At the DFT-r2SCAN level, tetragonal YPt2GaGe (space group P4/nmm) shows a mean atoms-in-molecules (AIM) charge on Y of 1.84 e, a mean atoms-in-molecules (AIM) charge on Pt of -1.29 e, a mean atoms-in-molecules (AIM) charge on Ga of 0.42 e and a mean atoms-in-molecules (AIM) charge on Ge of 0.33 e. At the DFT-r2SCAN level, a random alloy of W3.75Ta1.25Si3 (space group I4/mcm) shows a V/N of 14.6 Å³ per atom. At the DFT-HSE06 level, triclinic RbFeSbF6 (space group P1) shows a maximum absolute site-projected moment within Fe spheres of 3.37 μB. According to r2SCAN+rVV10, the cubic GaSb(110)/cubic La2Hf2O7(110) interface has a work of separation W_sep of 0.50 J/m^2, a shortest interatomic distance across the interface of 1.89 Å and an interface dipole of 1.37 eV. At the r2SCAN+U level, monoclinic ZnCoTe3O8 (space group C2) shows a bulk modulus of 52 GPa. At the DFT-r2SCAN level, tetragonal Ta4NbGeB2 (space group I4/mcm) shows a bulk modulus of 245 GPa. According to DFT-r2SCAN, La2Ni4SnP3 (space group P-4m2) has an E_form of -0.89 eV/atom. According to r2SCAN+rVV10, C15H18ClNO2 (space group P21) has an E_form of -0.20 eV/atom.